| crystal | space group | theory | spin magnetisation [T] | lab value |
|---|---|---|---|---|
| Co4 Zn5 | I4/mmm | r²SCAN with spin–orbit coupling | 0.66 | - |
| Fe1 Mo3 N1 Pt1 | P213 | r²SCAN with spin–orbit coupling | 0.40 | - |
| monoclinic iron germanide | - | r²SCAN with spin–orbit coupling | 0.94 | FeGe (B20, P213): saturation moment per atom 0.5 μB (bulk, field-saturated helimagnet) |
| Y4Co4Ga | C2/m | r²SCAN with spin–orbit coupling | 0.22 | - |
| Mn1 Ru2 Zr1 | P4/mmm | r²SCAN with spin–orbit coupling | 0.67 | - |
| Ag2MnAlSe4 | I-4 | r²SCAN with spin–orbit coupling | 0.24 | - |
| Co1 Cu1 Ti1 | I4mm | r²SCAN with spin–orbit coupling | 0.22 | - |
| Cu4 Hf1 Mn1 | F-43m | r²SCAN with spin–orbit coupling | 0.58 | - |
| Ag4 Ba1 Cu3 F12 | Im-3 | r²SCAN with spin–orbit coupling | 0.12 | - |
| Cr1 F9 Ti2 | C2 | r²SCAN with spin–orbit coupling | 0.07 | - |
| Mn3 Ni1 | P63/mmc | r²SCAN with spin–orbit coupling | 0.79 | - |
| Cs3 H6 Mn1 | Fm-3m | r²SCAN with spin–orbit coupling | 0.23 | - |
| Fe1 Ge1 Mn1 Ti1 | F-43m | r²SCAN with spin–orbit coupling | 1.02 | - |
| NaGdCr2O8 | I-4m2 | r²SCAN with spin–orbit coupling | 0.50 | - |
| Fe1 Zn1 Zr1 | Imma | r²SCAN with spin–orbit coupling | 0.34 | - |
| La1 Mo1 O4 | I41/a | r²SCAN with spin–orbit coupling | 0.14 | - |
| Co2 Cr1 | Cmcm | r²SCAN with spin–orbit coupling | 1.06 | - |
| Ba1 Fe1 Si3 | I4mm | r²SCAN with spin–orbit coupling | 0.23 | - |
| As1 Ni9 V2 | P4/mmm | r²SCAN with spin–orbit coupling | 0.16 | - |
| Ba3EuI8 | I4/mmm | r²SCAN with spin–orbit coupling | 0.15 | - |
| Ti2 V11 | R-3m | r²SCAN with spin–orbit coupling | 0.11 | - |